Calculated properties

Calculations on SbNS2Cl6 in Immm with HSE06+D3 yield a cell volume (20 atoms) of 547.5 Å³.
With HISS+SOC, we obtain for CsLi2Cl3 in P-4m2 a unit cell volume of 150.7 Å³, a number of formula units Z of 1 and a volume per atom of 25.12 Å³.
With r²SCAN+rVV10, we obtain for SnNb6As in Pm-3 a unit cell volume (Z = 1) of 141.2 Å³.
With DFT-PBEsol, we obtain for Ir2CoAlY2 in C2/m a volume of the unit cell of 201.6 Å³ and a number of atoms in the cell of 12.
With DFT-r2SCAN, we obtain for La4TaAs2Te in P2/m a volume of the unit cell of 246.3 Å³ and a number of formula units Z of 1.
Calculations on GaCo4Fe in C2/m with DFT-r2SCAN yield a cell volume of 137.8 Å³ and a number of atoms in the cell of 12.
With DFT-HSE06, we obtain for MoH in P63/mmc a volume of the conventional unit cell (4 atoms) of 34.22 Å³.
With DFT-PBEsol, we obtain for Ta2KRbO6 in Fm-3m a cell volume V of 514.8 Å³ and a number of formula units Z of 4.
With DFT-r2SCAN, we obtain for Pd8Fe2As in C2/m a volume of the unit cell of 323.6 Å³ and a number of atoms in the cell of 22.
Calculations on BaHSeBr in P63mc with DFT-HSE06 yield a unit cell volume (8 atoms) of 252.0 Å³.
With DFT-r2SCAN, we obtain for PtRhCr in C2/m a conventional cell volume (12 atoms) of 167.6 Å³.
With DFT-PBEsol, we obtain for cadmium tin phosphide in P3m1 a volume of the conventional unit cell of 101.4 Å³ and a number of formula units Z of 1.
With DFT-r2SCAN, we obtain for Ga12PdU4 in Im-3m a unit cell volume (Z = 2) of 639.5 Å³.
With DFT (LDA), we obtain for Ti4N2AsSb in P-6m2 a volume of the unit cell (Z = 1) of 104.4 Å³.
Calculations on Sr3BaO4 in Pm-3m with DFT-PBEsol yield a unit cell volume of 143.1 Å³ and a number of formula units Z of 1.
With r²SCAN+rVV10, we obtain for Cr5Te8 in P-3m1 a unit cell volume (13 atoms) of 329.3 Å³ and a volume per atom of 25.33 Å³.
With MACE-MPA-0 (machine-learned potential), we obtain for In3AgPt2Y3 in P-62m a unit-cell volume (Z = 1) of 203.4 Å³ and a volume per atom of 22.60 Å³.
Calculations on AlAg in P4/mmm with MACE-MPA-0 (machine-learned potential) yield a unit cell volume of 135.1 Å³ and a number of formula units Z of 4.
With r²SCAN+rVV10, we obtain for TaOBr3 in P42/mnm a volume of the conventional unit cell of 515.6 Å³, a number of atoms in the cell of 20 and a volume per atom of 25.78 Å³.
Calculations on GaInCdO4 in R3m with DFT-PBEsol yield a unit cell volume (hexagonal axes) of 268.7 Å³ and a number of atoms in the cell of 21.
Calculations on Sn4Au4Sc3Lu in P-43m with PET-OMAD-S (machine-learned potential) yield a volume of the unit cell (12 atoms) of 269.2 Å³.
Calculations on RuNi in R-3m with MACE-MPA-0 (machine-learned potential) yield a cell volume (hexagonal axes, 6 atoms) of 75.55 Å³.
With DFT-r2SCAN, we obtain for GaZr4C3 in P6_3/mmc a unit cell volume (Z = 2) of 241.1 Å³.
Calculations on Ba3SrLu2Bi2O12 in P-4m2 with DFT-r2SCAN yield a unit-cell volume of 307.4 Å³, a number of formula units Z of 1 and a volume per atom of 15.37 Å³.
Calculations on Al2Mo in Cmmm with SevenNet-l3i5 (machine-learned potential) yield a conventional cell volume (Z = 4) of 183.0 Å³.
Calculations on Ba3MgIr2O9 in P63/mmc with DFT-r2SCAN yield a cell volume V of 413.4 Å³ and a number of atoms in the cell of 30.
Calculations on RuHf2Si2 in C2/m with DFT-r2SCAN yield a cell volume V of 328.8 Å³ and a number of atoms in the cell of 20.
With GFN1-xTB (tight binding), we obtain for ordered Ge0.25Si0.75 in P-4m2 a volume of the unit cell of 90.20 Å³ and a number of atoms in the cell of 4.
With PBE+D3(BJ), we obtain for SnTiSe4 in C2/m a volume of the conventional unit cell (12 atoms) of 279.1 Å³.
With CHGNet 0.3.0 (machine-learned potential), we obtain for Ga4InHgSe8 in P-42m a volume of the conventional unit cell of 382.3 Å³ and a number of formula units Z of 1.
With rVV10, we obtain for SnGeSb2S5 in R3m a volume of the unit cell (hexagonal axes, 27 atoms) of 677.7 Å³.
Calculations on Mn2Cu2N in P4/mmm with MACE-MPA-0 (machine-learned potential) yield a unit cell volume (Z = 1) of 58.64 Å³.